First-principles data

In4GeS3 in I4/mmm, (100) surface, 11.2 Å film
functional: PBEsol
electronic density of states near the Fermi level (within about 0.2 eV): 0.229 states/eV per atom

TlCuThSe3 in Cmcm, no. 63, F_Se center, on the 8f position with (x, y, z) = (0, 0.37, 0.57)
functional: HSE06
(-/+) transition level above the valence band: 2.03 eV
(-/+) transition level below the conduction band: 0.23 eV

delafossite PtCoO2 (11-20) on top of tetragonal Zr2Si (001)
functional: r2SCAN+rVV10
work of interfacial separation: 4.70 J/m^2
shortest distance across the interface: 2.04 Å
contact potential: 0.782 eV

MgInGaSn in F-43m, no. 216
functional: r2SCAN
optical dielectric constant (real part, 633 nm): -47
optical dielectric constant (imaginary part, 633 nm): 19

AgZnRhF6 in P-31c
functional: r2SCAN
11 component of the elastic stiffness tensor in Voigt notation: 102 GPa
12 component of the elastic stiffness tensor in Voigt notation: 63.6 GPa
13 component of the elastic stiffness tensor in Voigt notation: 45.4 GPa
33 component of the elastic stiffness tensor in Voigt notation: 51.0 GPa
44 component of the elastic stiffness tensor in Voigt notation: 16.6 GPa
15 component of the elastic stiffness tensor in Voigt notation: 5.3 GPa

orthorhombic Hf3AlN (001) on top of α-BiTaO4 (010)
functional: r2SCAN+rVV10
remark: this method failed a lab check: work of separation
work of interfacial separation: 2.83 J/m^2

GeSb2Te4 in R-3m
functional: HSE06+D3
cell volume per atom: 28.9 Å^3/atom

Tl4Br3At in Cmmm, no. 65, Pb_Tl center (next to 2 At and 4 Br), 1/16 substitution
functional: r2SCAN
substitution energy E_sub: 1.41 eV

Zr3CAs in Cmcm, no. 63
functional: r2SCAN
modulus of rigidity (G): 97.8 GPa
E: 243 GPa
Poisson's ratio σ: 0.24
crystallographic density D_x: 6.93 g cm⁻³
hydrostatic bulk modulus: 156 GPa
Ranganathan–Ostoja-Starzewski anisotropy index: 0.35

Nb2Cr3Si in P63/mmc
functional: r2SCAN
niobium 4d density of states at the Fermi energy per eV per niobium atom: 0.39
chromium 3d density of states at the Fermi energy per eV per chromium atom: 0.39
silicon 3p density of states at the Fermi energy per eV per silicon atom: 0.12

PtAsP in P213
functional: r2SCAN
NLO coefficient d_powder: 20.8 pm/V
largest nonlinear optical coefficient d with fundamental and second harmonic polarised in the same direction: 28.4 pm/V
refraction index: 4.448
Miller coefficient: 0.003 pm/V

NiPd2Se6 in C2/m, no. 12
functional: r2SCAN+rVV10
46 component of the elastic stiffness tensor in Voigt notation: -6.9 GPa